Computed values

1. strontium aluminum iron oxide Sr₆AlFeO₂ in Fm3̄m: SevenNet-l3i5 (machine-learned potential) unit cell volume 1134 Å³, number of atoms in the cell 40, volume per atom 28.36 Å³
2. hexagonal GaP: r²SCAN unit cell volume (4 atoms) 80.91 Å³, volume per atom 20.23 Å³
3. SbNbO4 in I41/a: r²SCAN+D3(BJ)-ATM cell volume V (24 atoms) 301.6 Å³
4. intermetallic Fe₅CoPd₆ in Immm: PBEsol conventional cell volume (Z = 2) 314.8 Å³
5. rubidium sodium platinum hydride RbNaPtH₂ in R3m: MACE-MPA-0+D3(BJ) (machine-learned potential) unit cell volume (hexagonal axes) 349.2 Å³, number of atoms in the cell 15
6. lithium tin sulfide Li₂Sn₂S₃ in C2/m: r²SCAN+rVV10 volume of the unit cell 684.0 Å³, number of atoms in the cell 28, volume per atom 24.43 Å³
7. tungsten molybdenum nitride W₃Mo₂N₆ in P6₃/mcm: r²SCAN cell volume V (22 atoms) 231.9 Å³
8. cubic PbZrO3 in Pm-3m: r²SCANh cell volume 71.45 Å³, number of formula units Z 1
9. VW2CN2 in P3m1: PBEsol unit cell volume 58.05 Å³, number of formula units Z 1, volume per atom 9.674 Å³
10. titanium sulfide Ti₂S in P6₃/mmc: HSE06 unit cell volume (Z = 2) 94.24 Å³
11. Sc3SbS3 in Cm: r²SCAN unit cell volume (14 atoms) 447.6 Å³
12. Ti₄Si₅Ge₃ in Cm: r²SCAN conventional cell volume 357.3 Å³, number of formula units Z 2, volume per atom 14.89 Å³
13. calcium platinum germanide CaPtGe in P6₃/mmc: PBEsol cell volume V 119.6 Å³, number of atoms in the cell 6, volume per atom 19.93 Å³
14. cobalt platinum nickel silicide CoPtNi₂Si₄ in Pm: MACE-MPA-0 (machine-learned potential) volume of the unit cell 102.4 Å³, number of formula units Z 1, volume per atom 12.80 Å³
15. intermetallic Nb₂CrFe₃ in P6₃/mmc: r²SCAN (remark: doubtful) volume of the conventional unit cell 165.3 Å³, number of atoms in the cell 12, volume per atom 13.77 Å³
16. Pt4AlGa3Ge4 in P-43m: r²SCAN unit cell volume (12 atoms) 211.4 Å³
17. titanium oxide Ti₃O in P312: r²SCAN unit-cell volume 324.2 Å³, number of formula units Z 6, volume per atom 13.51 Å³
18. InGa₂N₂Sb in P3m1: LDA volume of the conventional unit cell (6 atoms) 105.8 Å³
19. intermetallic Nb₂IrPt₅ in I4/mmm: BEEF-vdW volume of the unit cell (16 atoms) 255.9 Å³
20. LuAl3O6 in R3: PBEsol+D3(BJ) cell volume V (hexagonal axes, 30 atoms) 282.5 Å³
21. rubidium silver hafnium telluride RbAgHfTe₃ in P2₁/m: r²SCAN+rVV10 conventional cell volume 381.2 Å³, number of atoms in the cell 12
22. yttrium thorium nitride Y₄ThN₅ in I4/m: r²SCAN+rVV10 unit-cell volume 302.8 Å³, number of atoms in the cell 20, volume per atom 15.14 Å³
23. YNI in P21/c: r²SCAN+rVV10 cell volume 289.0 Å³, number of atoms in the cell 12
24. ordered Hf₀.₅Ti₀.₅Si in P2₁/m: PBEsol volume of the conventional unit cell (8 atoms) 125.4 Å³
25. Cr₄Te₃Se₅ in R3: SevenNet-0 (machine-learned potential) cell volume (hexagonal axes) 753.7 Å³, number of formula units Z 3, volume per atom 20.94 Å³
26. ordered Hf₀.₅Zr₀.₅O₂ in Pc: PET-MAD-S 1.6 (machine-learned potential) unit cell volume (12 atoms) 135.1 Å³
27. europium beryllium aluminum oxide EuBe₃Al₂O₇ in P1: r²SCAN conventional cell volume (Z = 1) 119.2 Å³
28. NaIrSeS in Cm: HISS+SOC volume of the conventional unit cell (Z = 2) 152.5 Å³, volume per atom 19.06 Å³
29. lithium manganese oxide LiMn₂O₃ in P1̄: r²SCAN+U unit cell volume (12 atoms) 116.3 Å³, volume per atom 9.690 Å³
30. ZnFeCr3AlSe8 in R3m: PBEsol (remark: not the ground state) conventional cell volume (hexagonal axes) 849.2 Å³, number of formula units Z 3
31. KSb₃O₄I₂ in P1: r²SCAN unit cell volume (Z = 1) 246.4 Å³
32. TaIrRh2 in P4/mmm: TPSS conventional cell volume (Z = 1) 58.65 Å³